Q: What does r2SCAN+U give for the sodium chromium oxide Na<sub>4</sub>CrO<sub>4</sub> (P-1)?
A: The formation energy relative to the convex hull is 0.0 meV per atom and the mass per unit volume is 2.85 g/cm^3.

Task: estimate the r2SCAN+U+rVV10 result for the cesium iron chloride Cs<sub>2</sub>FeCl<sub>5</sub> (P2<sub>1</sub>/c).
Answer: formation energy relative to the convex hull 65 meV per atom and mass per unit volume 3.08 g/cm^3

Q: What does r²SCAN give for TiMnRhGa intermetallic (I-4m2)?
A: The formation energy relative to the convex hull is 28 meV per atom, the cohesive energy per atom is 4.64 eV atom⁻¹ and the mass per unit volume is 8.00 g/cm^3.

Q: What does r2SCAN+rVV10 give for the ytterbium aluminum chloride YbAl<sub>2</sub>Cl<sub>8</sub> (I4<sub>1</sub>/acd)?
A: The formation energy relative to the convex hull is 28 meV per atom, the cohesive energy per atom is 3.91 eV atom⁻¹, the mass per unit volume is 2.76 g/cm^3 and the SOC-corrected formation energy is -2.060 eV atom⁻¹.

Q: What does r2SCAN+rVV10 give for the silver bismuth neptunium sulfide AgBiNpS<sub>4</sub> (Imma)?
A: The formation energy relative to the convex hull is 20 meV per atom, the cohesive energy per atom is 4.24 eV atom⁻¹, the mass per unit volume is 6.29 g/cm^3 and the SOC-corrected formation energy is -0.908 eV atom⁻¹.

Task: estimate the r2SCAN+rVV10 result for the magnesium tin telluride Mg<sub>3</sub>SnTe<sub>4</sub> (P2/c).
Answer: formation energy relative to the convex hull 49 meV per atom, cohesive energy per atom 3.16 eV atom⁻¹, mass per unit volume 5.27 g/cm^3 and SOC-corrected formation energy -0.783 eV atom⁻¹

Task: estimate the r2SCAN+U+rVV10 result for MoOF3 (Cm).
Answer: formation energy relative to the convex hull 2 meV per atom and mass per unit volume 4.52 g/cm^3

Task: estimate the r2SCAN+rVV10 result for the rubidium lead yttrium oxide RbPbYO<sub>3</sub> (P2<sub>1</sub>/m).
Answer: formation energy relative to the convex hull 40 meV per atom, cohesive energy per atom 5.23 eV atom⁻¹, mass per unit volume 6.55 g/cm^3 and SOC-corrected formation energy -2.390 eV atom⁻¹

Q: What does r2SCAN+U give for CuMnNp2O8 (P-1)?
A: The formation energy relative to the convex hull is 63 meV per atom and the mass per unit volume is 8.03 g/cm^3.

Q: What does r2SCAN+rVV10 give for Cs<sub>3</sub>AuBrF (P2<sub>1</sub>/m)?
A: The formation energy relative to the convex hull is 121 meV per atom, the cohesive energy per atom is 3.07 eV atom⁻¹, the mass per unit volume is 4.31 g/cm^3 and the SOC-corrected formation energy is -1.623 eV atom⁻¹.

Q: What does r²SCAN give for the rubidium radium cadmium oxide Rb<sub>2</sub>RaCd<sub>2</sub>O<sub>4</sub> (C2/m)?
A: The formation energy relative to the convex hull is 12 meV per atom, the cohesive energy per atom is 3.37 eV atom⁻¹, the mass per unit volume is 5.80 g/cm^3 and the SOC-corrected formation energy is -1.542 eV atom⁻¹.

Q: What does r²SCAN give for Na2BaOS (Cmcm)?
A: The formation energy relative to the convex hull is 57 meV per atom, the cohesive energy per atom is 3.81 eV atom⁻¹ and the mass per unit volume is 3.71 g/cm^3.

Task: estimate the r2SCAN+rVV10 result for Hg<sub>3</sub>Cd<sub>3</sub>P<sub>2</sub>Cl<sub>6</sub> (P-3m1).
Answer: formation energy relative to the convex hull 20 meV per atom, cohesive energy per atom 2.41 eV atom⁻¹, mass per unit volume 5.54 g/cm^3 and SOC-corrected formation energy -0.904 eV atom⁻¹

Q: What does r²SCAN give for the hafnium zirconium oxide Hf<sub>7</sub>ZrO<sub>16</sub> (P-1)?
A: The formation energy relative to the convex hull is 0.0 meV per atom, the cohesive energy per atom is 7.78 eV atom⁻¹, the mass per unit volume is 9.55 g/cm^3, the SOC-corrected formation energy is -3.790 eV atom⁻¹ and the cohesive energy with SOC is 7.67 eV atom⁻¹.

Task: estimate the r²SCAN result for LBO (lithium triborate).
Answer: formation energy relative to the convex hull 0.0 meV per atom, cohesive energy per atom 6.40 eV atom⁻¹ and mass per unit volume 2.48 g/cm^3
When it is measured, the density is 2.47 g/cm³ (single crystal, X-ray density, X-ray diffraction).

Task: estimate the r²SCAN result for LiSbO<sub>3</sub> (lithium antimonate) (Pnna).
Answer: formation energy relative to the convex hull 0.0 meV per atom, cohesive energy per atom 4.38 eV atom⁻¹, mass per unit volume 5.42 g/cm^3 and SOC-corrected formation energy -1.845 eV atom⁻¹

Q: What does r²SCAN give for rock-salt silver chloride (Fm-3m)?
A: The formation energy relative to the convex hull is 0.0 meV per atom, the cohesive energy per atom is 2.73 eV atom⁻¹ and the mass per unit volume is 5.58 g/cm^3.
Experimentally, it has a cohesive energy of 533.3 kJ/mol (298 K) and a density of 5.55 g/cm³ (halite type, X-ray density).

Task: estimate the r²SCAN result for the copper tin fluoride CuSnF<sub>6</sub> (C2/c).
Answer: formation energy relative to the convex hull 7 meV per atom, cohesive energy per atom 3.92 eV atom⁻¹, mass per unit volume 4.81 g/cm^3 and SOC-corrected formation energy -2.366 eV atom⁻¹

Task: estimate the r²SCAN result for beta-Zn2V2O7 (C2/m).
Answer: formation energy relative to the convex hull 23 meV per atom, cohesive energy per atom 5.15 eV atom⁻¹ and mass per unit volume 4.30 g/cm^3

Task: estimate the r²SCAN result for TiWNi<sub>14</sub> intermetallic (P4/mmm).
Answer: formation energy relative to the convex hull 34 meV per atom, cohesive energy per atom 4.96 eV atom⁻¹, mass per unit volume 9.93 g/cm^3 and SOC-corrected formation energy -0.101 eV atom⁻¹

Task: estimate the r2SCAN+U result for the cesium rubidium neptunium fluoride CsRb<sub>2</sub>NpF<sub>8</sub> (I-4m2).
Answer: formation energy relative to the convex hull 6 meV per atom and mass per unit volume 4.76 g/cm^3

Task: estimate the r2SCAN+rVV10 result for Sr<sub>3</sub>Ge<sub>2</sub>P<sub>4</sub> (P2<sub>1</sub>/c).
Answer: formation energy relative to the convex hull 0.0 meV per atom, cohesive energy per atom 4.09 eV atom⁻¹ and mass per unit volume 3.90 g/cm^3

Q: What does r2SCAN+rVV10 give for K<sub>2</sub>BiSbS<sub>4</sub> (P2/m)?
A: The formation energy relative to the convex hull is 33 meV per atom, the cohesive energy per atom is 3.31 eV atom⁻¹, the mass per unit volume is 4.25 g/cm^3 and the SOC-corrected formation energy is -0.828 eV atom⁻¹.

Q: What does r2SCAN+rVV10 give for the rubidium zinc ruthenium bromide RbZnRuBr<sub>6</sub> (P312)?
A: The formation energy relative to the convex hull is 64 meV per atom, the cohesive energy per atom is 2.93 eV atom⁻¹ and the mass per unit volume is 4.23 g/cm^3.